## AgGe3Te4 [Pm]
r2SCAN+rVV10 results
energy above hull: 27 meV/atom
cohesive energy: 3.21 eV/atom
states at Fermi level: 0.34 per eV per atom
unenhanced Sommerfeld coefficient: 6.48 mJ/(mol K²)
density: 6.75 g/cm³
formation energy with spin-orbit coupling: -0.036 eV/atom

## FeRh6Pt [P-6m2]
DFT (r2SCAN) results
energy above hull: 61 meV/atom
cohesive energy: 5.42 eV/atom
states at Fermi level: 1.09 per eV per atom
unenhanced Sommerfeld coefficient: 20.48 mJ/(mol K²)
density: 13.01 g/cm³
formation energy with spin-orbit coupling: -0.047 eV/atom

## Y6C2O3N [C2/m]
DFT (r2SCAN) results
energy above hull: 0.0 meV/atom
cohesive energy: 6.64 eV/atom
states at Fermi level: 0.14 per eV per atom
unenhanced Sommerfeld coefficient: 4.0 mJ/(mol K²)
density: 5.75 g/cm³

## Ba3Al2Ge4 [C2/m]
DFT (r2SCAN) results
energy above hull: 49 meV/atom
cohesive energy: 3.76 eV/atom
states at Fermi level: 0.52 per eV per atom
unenhanced Sommerfeld coefficient: 11.07 mJ/(mol K²)
density: 4.75 g/cm³

## Rb2LaZn3F12 [R-3m]
DFT (r2SCAN) results
energy above hull: 47 meV/atom
cohesive energy: 4.10 eV/atom
states at Fermi level: 0.41 per eV per atom
unenhanced Sommerfeld coefficient: 17.5 mJ/(mol K²)
density: 4.47 g/cm³

## La2Pd3InSi4 [P-4m2]
DFT (r2SCAN) results
energy above hull: 33 meV/atom
cohesive energy: 4.95 eV/atom
states at Fermi level: 0.34 per eV per atom
unenhanced Sommerfeld coefficient: 8.0 mJ/(mol K²)
density: 7.14 g/cm³

## La3Al2Si2 [Immm]
DFT (r2SCAN) results
energy above hull: 0.0 meV/atom
cohesive energy: 4.76 eV/atom
states at Fermi level: 0.42 per eV per atom
unenhanced Sommerfeld coefficient: 6.86 mJ/(mol K²)
density: 4.84 g/cm³

## BaPtPb3 [I4mm]
DFT (r2SCAN) results
energy above hull: 0.0 meV/atom
cohesive energy: 3.81 eV/atom
states at Fermi level: 0.34 per eV per atom
unenhanced Sommerfeld coefficient: 4.00 mJ/(mol K²)
density: 10.55 g/cm³
formation energy with spin-orbit coupling: -0.569 eV/atom

## Co2Ni [Pnma]
DFT (r2SCAN) results
energy above hull: 23 meV/atom
cohesive energy: 4.70 eV/atom
states at Fermi level: 0.84 per eV per atom
unenhanced Sommerfeld coefficient: 5.94 mJ/(mol K²)
density: 9.15 g/cm³

## Nb6NiIr [Pm-3]
DFT (r2SCAN) results
energy above hull: 30 meV/atom
cohesive energy: 6.57 eV/atom
states at Fermi level: 0.72 per eV per atom
unenhanced Sommerfeld coefficient: 13.52 mJ/(mol K²)
density: 10.05 g/cm³
formation energy with spin-orbit coupling: -0.283 eV/atom

## Ti3Al5 [Cmmm]
DFT (r2SCAN) results
energy above hull: 38 meV/atom
cohesive energy: 4.43 eV/atom
states at Fermi level: 0.53 per eV per atom
unenhanced Sommerfeld coefficient: 10.00 mJ/(mol K²)
density: 3.64 g/cm³

## MnV3Se8 [P6_3mc]
DFT (r2SCAN) results
energy above hull: 57 meV/atom
cohesive energy: 3.87 eV/atom
states at Fermi level: 0.24 per eV per atom
unenhanced Sommerfeld coefficient: 6.8 mJ/(mol K²)
density: 5.43 g/cm³

## Ca3Ag3Sb2As [P-62m]
DFT (r2SCAN) results
energy above hull: 23 meV/atom
cohesive energy: 3.35 eV/atom
states at Fermi level: 0.004 per eV per atom
unenhanced Sommerfeld coefficient: 0.081 mJ/(mol K²)
density: 5.91 g/cm³
formation energy with spin-orbit coupling: -0.818 eV/atom

## Sr2YMn3O8 [P4/mmm]
r2SCAN+U results
energy above hull: 16 meV/atom
states at Fermi level: 0.10 per eV per atom
unenhanced Sommerfeld coefficient: 3.4 mJ/(mol K²)
density: 5.41 g/cm³

## TiNb2Mo [Fm-3m]
DFT (r2SCAN) results
energy above hull: 51 meV/atom
cohesive energy: 5.82 eV/atom
states at Fermi level: 1.05 per eV per atom
unenhanced Sommerfeld coefficient: 9.88 mJ/(mol K²)
density: 8.03 g/cm³

## Zr3Pt [Pm-3n]
DFT (r2SCAN) results
energy above hull: 31 meV/atom
cohesive energy: 6.29 eV/atom
states at Fermi level: 1.21 per eV per atom
unenhanced Sommerfeld coefficient: 11.40 mJ/(mol K²)
density: 9.66 g/cm³
formation energy with spin-orbit coupling: -0.604 eV/atom

## Sc4IrGa12 [Im-3m]
DFT (r2SCAN) results
energy above hull: 14 meV/atom
cohesive energy: 3.93 eV/atom
states at Fermi level: 0.27 per eV per atom
unenhanced Sommerfeld coefficient: 10.7 mJ/(mol K²)
density: 6.97 g/cm³
formation energy with spin-orbit coupling: -0.562 eV/atom

## LaRh2Zn2B [P4/mmm]
DFT (r2SCAN) results
energy above hull: 50 meV/atom
cohesive energy: 4.62 eV/atom
states at Fermi level: 0.25 per eV per atom
unenhanced Sommerfeld coefficient: 3.48 mJ/(mol K²)
density: 8.21 g/cm³

## MgMn3Pd6 [P-1]
DFT (r2SCAN) results
energy above hull: 17 meV/atom
cohesive energy: 4.12 eV/atom
states at Fermi level: 0.33 per eV per atom
unenhanced Sommerfeld coefficient: 7.9 mJ/(mol K²)
density: 9.16 g/cm³

## CoNiZnSn [F-43m]
DFT (r2SCAN) results
energy above hull: 98 meV/atom
cohesive energy: 3.58 eV/atom
states at Fermi level: 0.26 per eV per atom
unenhanced Sommerfeld coefficient: 2.44 mJ/(mol K²)
density: 9.25 g/cm³
formation energy with spin-orbit coupling: -0.048 eV/atom

## Y2Ni5B4 [C2/m]
DFT (r2SCAN) results
energy above hull: 28 meV/atom
cohesive energy: 5.65 eV/atom
states at Fermi level: 0.45 per eV per atom
unenhanced Sommerfeld coefficient: 11.7 mJ/(mol K²)
density: 6.59 g/cm³

## Ba2Au4In3Sn [P-4m2]
DFT (r2SCAN) results
energy above hull: 14 meV/atom
cohesive energy: 3.47 eV/atom
states at Fermi level: 0.55 per eV per atom
unenhanced Sommerfeld coefficient: 13.0 mJ/(mol K²)
density: 9.59 g/cm³
formation energy with spin-orbit coupling: -0.651 eV/atom

## LaPd5P [P4/mmm]
DFT (r2SCAN) results
energy above hull: 97 meV/atom
cohesive energy: 4.66 eV/atom
states at Fermi level: 0.38 per eV per atom
unenhanced Sommerfeld coefficient: 6.30 mJ/(mol K²)
density: 9.71 g/cm³

## Mg8Au2In3 [Cmmm]
DFT (r2SCAN) results
energy above hull: 41 meV/atom
cohesive energy: 2.41 eV/atom
states at Fermi level: 0.35 per eV per atom
unenhanced Sommerfeld coefficient: 10.9 mJ/(mol K²)
density: 5.18 g/cm³
formation energy with spin-orbit coupling: -0.286 eV/atom